Simulation summary

Crystal  Space group  Theory  Smallest silicon–silicon separation d_min [Å]  Distance between the nearest strontium and fluorine atoms [Å]
SrSiF  R-3m  r²SCAN  2.46  2.48